We ran DFT (r2SCAN) on La3ZnAlS7 (P6_3, No. 173) and found that its unit cell volume (24 atoms) is 559.4 Å³.